First-principles data

When corundum-type dirhodium trioxide is calculated with DFT-r2SCAN, the max. polar LO freq. is 642 cm^-1.
We ran DFT-r2SCAN on BiZrSbO6 [P-31c] and found that its max. polar LO freq. is 682 cm^-1.